DFT results

Ni2PdSnO5 (space group P1, No. 1) by r²SCAN+U+rVV10 (remark: the magnetic order is undecided) -> total spin moment 2.00 μB per formula unit